Calculated properties

crystal & symmetry & functional & result \\
\hline
orthorhombic SnBrCl & No. 26 & r2SCAN+rVV10 & unit cell volume (12 atoms) 343.7 Å³ \\
orthorhombic B$_4$P$_2$AsSb & No. 25 & DFT (LDA) & unit cell volume 105.3 Å³; number of formula units Z 1 \\
tetragonal ScCu$_5$Sb & No. 123 & PBEsol+SOC & unit cell volume (7 atoms) 107.4 Å³ \\
LaMgAl3 & I4mm & DFT (r2SCAN) & unit cell volume (Z = 2) 224.6 Å³; volume per atom 22.46 Å³ \\